Computed values

Q: What does r²SCAN give for Ca2GaPt7Si3 [#119]?
A: The atomic volume is 17.1 Å^3/atom.

Q: What does r²SCAN+rVV10 give for NaLiHgSe2 [C2/m]?
A: The atomic volume is 24.3 Å^3/atom.

Task: estimate the r²SCAN result for La3O7V [#8].
Answer: shear modulus 42 GPa and elastic modulus 112 GPa

Q: What does r²SCAN give for Cs5Rb3F8 [R-3m]?
A: The me* (DOS) is 0.44 m0, the effective density of states for electrons at T = 300 K is 7.4e+18 cm⁻³, the energy offset of the second conduction band from the first is 0.16 eV, the effective hole mass is 2.4 m0, the DOS effective mass m*_DOS (holes) is 12 m0 and the NV (300 K) is 1e+21 cm⁻³.

Task: estimate the r²SCAN result for MgZn4 [#63].
Answer: imaginary part of the interband dielectric function at 0.5 eV 150, imaginary part of the interband dielectric function at 0.75 eV 134, imaginary part of the interband dielectric function at 1 eV 79, imaginary part of the interband dielectric function at 1.25 eV 59, imaginary part of the interband dielectric function at 1.5 eV 47 and imaginary part of the interband dielectric function at 2 eV 26

Task: estimate the r²SCAN+rVV10 and r²SCAN result for rhombohedral CsGeBr3 [R3m] (remark: signs depend on the cell's orientation).
Answer: piezoelectric coefficient e15 -0.35 C/m2, piezoelectric coefficient e22 0.14 C/m2, piezoelectric coefficient e31 -0.39 C/m2 and piezoelectric coefficient e33 -0.65 C/m2

Task: estimate the r²SCAN result for CRe2SiTb [#63].
Answer: Re(ε) at 633 nm -0.73 and imaginary part of the relative permittivity at 633 nm 23

Task: estimate the r²SCAN result for Be2GeO4 [R-3].
Answer: mh (∥ ab) 18 m0 and hole mass parallel to the c-axis 1.8 m0

Task: estimate the r²SCAN with HSE06 band edges result for HfRh3 on top of AlSb(001) (remark: this method failed its lab check).
Answer: n-type Schottky barrier height 1.04 eV and p-type Schottky barrier height 0.53 eV

Q: What does r²SCAN with spin–orbit coupling give for holes in NiRuSb2Ti2 [#122] (remark: The undoped crystal's own electrons and holes change the coefficient by 10 μV/K or more up to 10¹⁹ per cm³ at 600 K and up to 10²⁰ at 900 K, and the second set's often at heavier doping and lower temperature too. Those values, of which some even have their sign reversed, hang on the gap, and on giving electrons and holes the same relaxation time. HSE06 gives these bands a gap of 0.75 eV)?
A: The thermoelectric power at 300 K and a carrier density of 1e+18 cm⁻³ is 497 uV/K, the thermoelectric power at 300 K and a carrier density of 1e+19 cm⁻³ is 305 uV/K, the thermoelectric power at 300 K and a carrier density of 1e+20 cm⁻³ is 152 uV/K and the thermoelectric power at 300 K and a carrier density of 1e+21 cm⁻³ is 82 uV/K.

Q: What does PET-OMat-S (machine-learned potential) give for a neutral Zr-on-Hf antisite (next to 9 Hf and 5 Pd) in Hf3ZrPd2 [P4mm] (24-atom cell, from the pure elements)?
A: The E_form is 0.05 eV.

Q: What does r²SCAN give for Nb2Co3Zn [P63/mmc] (remark: metallic, and in good metals electrons carry most of the heat)?
A: The B/G ratio is 2.70, the longitudinal sound velocity is 5.59 km s⁻¹, the S-wave velocity VS is 2.78 km s⁻¹, the mean sound velocity vm is 3.12 km s⁻¹, the Debye temperature is 389 K and the minimum lattice thermal conductivity κ_min is 1.1 W/m-K.

Q: What does r²SCAN give for CaCuPtY [#38]?
A: The C11 is 112 GPa, the C12 is 64.3 GPa, the C13 is 55.6 GPa, the C22 is 97.0 GPa, the C23 is 45.7 GPa and the C33 is 89.5 GPa.

Task: estimate the r²SCAN result for AsBBa3O3 [#194].
Answer: per-axis u_rms of Ba at T = 0 K 4.0 pm and per-axis u_rms of Ba at T = 300 K 10.4 pm

Task: estimate the r²SCAN+rVV10 result for Br5Rb4Tl [#87].
Answer: atomic volume 39.2 Å^3/atom

Q: What does r²SCAN give for Ag3O8P2Sc [#12]?
A: The ΔE_hull is 17 meV per atom, the E_coh per atom is 5.05 eV/atom and the theoretical density is 5.24 g cm⁻³.

Task: estimate the r²SCAN result for YMg3Ni [P21/m].
Answer: unscreened Drude ħω_p 3.47 eV, smallest eigenvalue of the unscreened plasma frequency tensor 3.02 eV, position of the lowest plasmon resonance 11.93 eV, plasmonic quality factor −ε1/ε2 at 633 nm 0.45, solar absorptance of an opaque sample 33 % and daylight transmittance of a 10 nm film 23 %

Task: estimate the HSE06 result for nitrogen substitutional impurity on the carbon site at the interface between SiO2 and 4H-SiC(0001) (sheet concentration of 1.74×10¹⁴ atoms/cm²) (remark: a nearly equal site gives another shift; a lone dopant may differ; an idealized interface; this method failed its lab check).
Answer: dopant energy at the interface minus that in bulk 4H-SiC -0.10 eV

Task: estimate the PBEsol result for zinc at the indium position (Zn(In)) in InTi2 [#139] (1-in-9 replacement).
Answer: substitution energy 0.26 eV

Task: estimate the PBEsol+SOC result for Ca2I6Mn [#148].
Answer: net magnetization 0.56 Bohr magnetons per atom

Q: What does r²SCAN+rVV10 give for the (130) face of β-molybdenum monoboride?
A: The E_surf is 3.14 J/m².

Q: What does r²SCAN give for La on Hf's site next to Y on Hf's site in HfZrO4 [Pc] (an ordered alloy) (remark: the host may rearrange around La_Hf–Y_Hf(+1))?
A: The E(+1/0) - E_VBM is 0.01 eV.

Task: estimate the r²SCAN result for AlIrMnPd [#119].
Answer: 3p orbital population per Al atom (occupied states) 2.3 and centre of gravity of the occupied Al 3p states with respect to the Fermi energy -4.29 eV

Q: What does HSE06 give for Br6CsInNa2 [#146]?
A: The calculated band gap is 3.76 eV.